Calculated properties

* Zn4SSePo2 in I-42m: PBEsol volume of the unit cell 408.3 Å³, number of formula units Z 2
* TaMo₃ in #71: PET-OMAD-S (machine-learned potential) cell volume (8 atoms) 126.6 Å³